Compound; Symmetry; System; Functional; Remark; Result
Y2NiSi2; C2/m; -; r²SCAN; metallic, and in good metals electrons carry most of the heat; "B/G 1.51; longitudinal elastic wave velocity (v_l) 6.15 km s⁻¹; shear-wave speed c_s 3.65 km s⁻¹; mean acoustic wave velocity 4.04 km s⁻¹; Debye temperature 451 K; theoretical minimum κ_L 1.1 W m⁻¹ K⁻¹"
RuCo3Ni2; P3m1; -; PET-OMat-S (machine-learned potential); -; formation energy 0.1 eV atom⁻¹
ZrPdPtAu; I-4m2; -; r²SCAN; -; g(E_F) 0.32 per eV per atom
V8Pt; I4/mmm; -; r²SCAN; -; "reflectance at a wavelength of 450 nm 54 %; reflectance at a wavelength of 550 nm 55 %; reflectance at a wavelength of 633 nm 61 %; reflectance at a wavelength of 650 nm 62 %"
brownmillerite Sr2In2O5; -; -; r²SCAN; -; maximum distance from In to its first-shell neighbors 2.266 Å
Ba2Mn2As2O; C2/m; at 300 K; r²SCAN; -; "phonon thermal conductivity 3.4 W m⁻¹ K⁻¹; lattice thermal conductivity κ_l in the absence of isotopic disorder 3.4 W m⁻¹ K⁻¹; polycrystalline lattice thermal conductivity (100 nm grain size) 2.4 W m⁻¹ K⁻¹; phononic thermal diffusivity 2.0 mm²/s; isochoric heat capacity per unit volume 1.68 MJ/(m³ K); heat-capacity-weighted anharmonic linewidth-to-frequency ratio in percent 1.5"
Zr2InN; P6_3/mmc; W atom occupying a Zr lattice site (W_{Zr}), site fraction 1/16; MS-PBEl; -; electronic density of states near the Fermi level (within about 0.4 eV) 0.407 states/eV per atom
BaPb4Zr5O15; Cm; -; r²SCAN; -; theoretical band gap E_g 3.5 eV
Rb2GeTeSe2; C2/m; -; r²SCAN+rVV10; -; "conduction-band density-of-states effective mass 0.94 m_0; effective DOS N_c (T = 300 K) 2.3e+19 cm^-3; energy separation to the next conduction band 0.72 eV; hole mass 1.3 m_0; density of states effective mass of holes 1.4 m_0; effective density of states in the valence band at 300 K 3.9e+19 cm^-3"
V2Ni9Si; P4/mmm; -; r²SCAN + SOC; -; "V orbital magnetic moment (spin quantization axis along c) -0.012 Bohr magnetons; m_orb(V) for M ∥ a -0.011 Bohr magnetons"
Hg2AsF6; P321; -; HSE; -; "theoretical direct gap E_g^dir 2.53 eV; theoretical band gap with SOC 2.31 eV"
zeta′-Au5Sn; -; +0.75% axial strain in the [0001] direction; r²SCAN; -; average lateral strain -0.280 %